tetragonal Bi₂O₂Se (101)/trigonal SnSe₂ (0001) interface by r²SCAN+rVV10 with HSE06 band edges => barrier height for holes going from the film to the substrate 0.732 eV